Calculations on In<sub>2</sub>Al<sub>3</sub>As<sub>2</sub>Sb<sub>3</sub> in R3m, #160 with DFT (PBEsol) yield a lowest optical phonon at the zone centre (negative if imaginary) of 32.89 cm⁻¹.
With DFT (PBEsol), we obtain for titanium aluminum arsenide (Ti<sub>6</sub>Al<sub>2</sub>As) in P-62m, #189 a lowest optical phonon at the zone centre (negative if imaginary) of 133.7 cm⁻¹, a resistivity from phonons at 300 K (in the basal plane) of 133.1 μΩ cm, a resistivity from phonons at 300 K (along c) of 16.66 μΩ cm, an electron-phonon coupling constant λ of 0.252 and an electrons' mean free path at 300 K of 4.369 nm.
Calculations on LaSbO<sub>4</sub> (lanthanum orthoantimonate) in I4<sub>1</sub>/a, #88 with DFT (r2SCAN) yield a lowest optical phonon at the zone centre (negative if imaginary) of 85.10 cm⁻¹.
With GFN1-xTB (tight binding), we obtain for niobium titanium carbide (NbTi<sub>5</sub>C<sub>6</sub>) in P-3m1, #164 (+3% [0001] uniaxial strain) a lowest optical phonon at the zone centre (negative if imaginary) of 90.99 cm⁻¹.
With r²SCAN+D3(BJ), we obtain for W2SnS3Se3 in Cm (+0.8% biaxial strain in the (001) plane) a lowest optical phonon at the zone centre (negative if imaginary) of 49.44 cm⁻¹.
Calculations on magnesium lead sulfide (Mg<sub>2</sub>Pb<sub>3</sub>S<sub>5</sub>) in R-3m, #166 with DFT (PBEsol) yield a lowest optical phonon at the zone centre (negative if imaginary) of 39.44 cm⁻¹.
Calculations on Ga<sub>3</sub>AlAs<sub>2</sub>Sb<sub>2</sub> in R3m, #160 with MACE-MPA-0 (machine-learned potential) yield a lowest optical phonon at the zone centre (negative if imaginary) of 40.74 cm⁻¹.
Calculations on V<sub>7</sub>Ag intermetallic in Im-3m, #229 with DFT (PBEsol) yield a lowest optical phonon at the zone centre (negative if imaginary) of 105.0 cm⁻¹.